When KAgNpBr₆ (P-31c, trigonal) is calculated with r2SCAN+rVV10, the conduction-band effective mass parallel to the ab plane is 25 m_e and the electron mass parallel to the c-axis is 9.9 m_e. We ran r2SCAN on CuInMo₂O₈ (C2/c, monoclinic) (absolute temperature 300 K) and found that its lattice thermal conductivity along the a axis is 3.0 W/(m K), its lattice thermal conductivity along the b axis is 1.9 W/(m K) and its c-axis phonon thermal conductivity k_ph is 5.1 W/(m K). When Ba2Pt3CuGa4 (P-4m2) is calculated with r2SCAN, the hyperbolic window width is 0.00 eV and the average interband ε₂ between 800 and 2500 nm is 38. When Pt₈Ag (I4/mmm, tetragonal) is calculated with HSE12s, the calculated bandgap is 0.0 eV. When MgAl₂Se₄ (I-42m, tetragonal) (under biaxial strain of -1.5% in the (001) plane) is calculated with r2SCAN+D3(BJ) (remark: without LO-TO splitting), the ω_max(Γ) is 433 1/cm. We ran r2SCAN+rVV10 on rhombohedral RbNdS₂ (10-14) covered by cubic YSb (100) and found that its shortest distance across the interface is 2.80 angstrom and its interfacial dipole shift is 1.50 eV. When K2PaU3O12 (R-3m) is calculated with HSE06, the calculated bandgap is 0.0 eV. We ran r2SCAN on GaAlP₂ (P-4m2, tetragonal) (absolute temperature 300 K) and found that its heat-carrier mean free path (median) is 330 nm, its median speed of heat-carrying phonons is 3.5 km/s and its median heat-carrier lifetime is 91 ps. We ran r2SCAN on the (110) surface of Gd2Ru2O7 (Fd-3m) and found that its WF is 4.2 eV. We ran PBE0 on the yttrium–hafnium complex (Y(Ge)–Hf(Ge)) in quartz-type germanium dioxide (remark: Hf_Ge–Y_Ge(0) is lower with its parts further apart; the host may rearrange around Hf_Ge–Y_Ge(+1); a lower state of Hf_Ge–Y_Ge(+1) may be missing) and found that its (+/0) level relative to the valence band maximum is 1.70 eV. We ran r2SCAN+rVV10 on the LaOBr (001)/Pd (111) interface (remark: this method failed a lab check: a work of adhesion's change between two substrates) and found that its work of separation W_sep is 0.71 J m⁻², its work of adhesion (capped at twice the metal surface energy) is 0.71 J m⁻² and its contact angle (CA) is 129 deg. We ran rev-vdW-DF2 on a sheet of InSbO3 (R-3) (1 layer) and found that its cleaving energy is 0.2 J m⁻². We ran r2SCAN on Fe4Pd5 (I4/mmm) and found that its crystallographic density D_x is 10.02 g/cm3, its E_compound − E_competing phases is 44 meV/atom, its cohesive energy is 4.44 eV/atom and its total DOS at the Fermi energy is 0.89 per eV per atom. We ran HSE06 on strontium magnesium fluoride (SrMgF₄) (P2₁/c, monoclinic) and found that its calculated bandgap is 9.2 eV. We ran PET-OMAD-S (machine-learned potential) on Y₆Ge₃SeS₂ (C2/m, monoclinic) and found that its E_form is -1.5 eV/atom. We ran r2SCAN+rVV10 with HSE06 band edges on a vacancy on the sulfur sublattice in Cd₄TeSe₂S (I-42m, tetragonal) (at the chemical potential limit most favorable to the defect) and found that its defect formation energy at the valence band maximum (q = +2) is -0.26 eV, its defect formation energy at the valence band maximum (q = 0) is 1.21 eV, its defect formation energy at the valence band maximum (q = -1) is 2.89 eV and its defect formation energy at the valence band maximum (q = -2) is 4.79 eV. We ran r2SCAN on MgIrGa₅ (P4/mmm, tetragonal) and found that its mean atomic volume is 17 Å³/atom. We ran r2SCAN on ZrNiBC (P4/nmm, tetragonal) and found that its Drude plasma energy ħΩ_p is 4.63 eV, its RMS Fermi velocity is 4.26 ×10⁵ m/s, its figure of merit ρ_0λ is 10.7 ×10⁻¹⁶ Ω m², its min. plasma freq. is 4.09 eV, its largest principal value of ω_p is 5.55 eV and its ρ_0λ along the best axis is 8.18 ×10⁻¹⁶ Ω m². When La(CO₃)(NO₃) (P-6m2, hexagonal) is calculated with a learned potential, harmonic, on a structure that the potential relaxed and DFT didn't, the MLIP-predicted lowest ω_opt(Γ) (< 0 if imaginary) is -64 1/cm, the maximum phonon frequency at Γ from a machine-learned interatomic potential (no NAC) is 1537 1/cm, the minimum phonon frequency over cell-doubling q-points with a machine-learned interatomic potential (negative values denote imaginary frequencies) is -59 1/cm, the largest imaginary phonon frequency from a machine-learning potential (given as negative, 0 if none) is -64 1/cm and the highest phonon wavenumber calculated with a machine-learning force field is 1611 1/cm. When CaLaAu₂Zn₂ (P-3m1, trigonal) is calculated with r2SCAN, the Drude plasma energy ħΩ_p is 4.65 eV, the RMS Fermi velocity is 5.45 ×10⁵ m/s, the figure of merit ρ_0λ is 14.3 ×10⁻¹⁶ Ω m², the min. plasma freq. is 3.59 eV, the largest principal value of ω_p is 5.10 eV and the ρ_0λ along the best axis is 12.6 ×10⁻¹⁶ Ω m². We ran r2SCAN on BaSrGa2Al2 (P4mm) and found that its λ at the reflectance dip is 430 nm and its reflectivity at the dip is 53 %. We ran RPA@r2SCAN on cubic BaNbO₃ and found that its E_form is -3.1 eV/atom. When oxygen-site nitrogen in MgZnO₂ (R-3m, rhombohedral) is calculated with r2SCAN with HSE06 band edges, the 0–0 transition energy for electron capture starting from charge state 0 is 2.57 eV and the average phonon energy ⟨ħω⟩ for electron trapping at a defect of charge 0 is 62 meV. When Nb2Co2Al (P4/mbm) is calculated with r2SCAN, the shear modulus is 84.8 GPa, the E-modulus is 219 GPa, the Poisson's coefficient ν is 0.29, the crystallographic density D_x is 7.57 g/cm3, the B is 178 GPa and the universal anisotropic index is 0.12. When antisite thallium on the copper sublattice in TlCuThSe₃ (Cmcm, orthorhombic) (at the chemical potential limit most favorable to the defect) is calculated with r2SCAN+rVV10 with HSE06 band edges (remark: further charges may be stable), the defect formation energy at the valence band maximum (q = +2) is 0.28 eV, the defect formation energy at the valence band maximum (q = +1) is 1.04 eV, the defect formation energy at the valence band maximum (q = 0) is 1.73 eV, the defect formation energy at the valence band maximum (q = -1) is 3.66 eV, the defect formation energy at the valence band maximum (q = -2) is 5.37 eV and the defect formation energy at the valence band maximum (q = -3) is 7.60 eV. When Ca₃AuIn₂ (P4/mmm, tetragonal) is calculated with r2SCAN, the real permittivity ε′ at 633 nm is -8.6 and the imaginary part of the dielectric function at 633 nm is 7.4. We ran r2SCAN on BiZnF₆ (P-31c, trigonal) and found that its B is 22.9 GPa. We ran r2SCAN + SOC on electron carriers in BaCaMgBi₂ (Cmc2₁, orthorhombic) (remark: The undoped crystal's own electrons and holes change the coefficient by 10 μV/K or more up to 10¹⁸ per cm³ at 300 K, up to 10¹⁹ at 600 K and up to 10²⁰ at 900 K, and the second set's often at heavier doping and lower temperature too. Those values hang on the gap, and on giving electrons and holes the same relaxation time. r2SCAN usually makes a gap too narrow. HSE06 gives these bands a gap of 0.11 eV) and found that its thermoelectric power at 300 K and a carrier density of 1e+18 cm⁻³ is -89 μV/K, its thermoelectric power at 300 K and a carrier density of 1e+19 cm⁻³ is -184 μV/K and its thermoelectric power at 300 K and a carrier density of 1e+20 cm⁻³ is -59 μV/K. We ran r2SCAN on Na₂Li₂B₂O₅ (Cmcm, orthorhombic) (absolute temperature 300 K) and found that its κ_L is 2.7 W/(m K), its isotopically pure lattice thermal conductivity is 2.8 W/(m K) and its constant-volume heat capacity is 2.74 MJ/(m³ K). When Ge4Te9 (Pca21) is calculated with r2SCAN+rVV10, the energy above the hull (EAH) is 24 meV/atom, the cohesive energy is 3.00 eV/atom, the crystallographic density D_x is 5.13 g/cm3 and the formation enthalpy with spin-orbit coupling is -0.017 eV/atom. We ran r2SCAN+rVV10 on Ca₂CoIr (R3m, rhombohedral) and found that its ρ × λ (worst axis) is 147 ×10⁻¹⁶ Ω m². We ran WC on CsRbSn₂O₃ (R-3m, rhombohedral) and found that its calculated bandgap is 1.1 eV.